According to r2SCAN, InPdBa2O6 [Fm-3m] has a Curie temperature TC of 143 K, a T_MFA of 173 K, a Weiss constant θ of 173 K and a total magnon bandwidth W_mag of 112 meV.

According to HSE06, the point defect v_Bi in Bi2Sr4O [I4/mmm] (remark: By its imaginary polar vibration the perfect crystal would distort at 0 K, and these numbers are for the undistorted form) has an ε(+1/+2) − Ev of 0.48 eV, an Ec − ε(+1/+2) of 0.94 eV, an ε(0/+1) − Ev of 1.42 eV and an Ec − ε(0/+1) of 0.00 eV.

At the PBEsol level, Na2KP [Fm-3m] shows an electron band mass of 0.12 mₑ.

At the DD-RSH-CAM level, the point defect H_i in CuBiO2 [P2_1/m] shows an ε(-1/+1) − Ev of 2.29 eV and an Ec − ε(-1/+1) of 0.18 eV.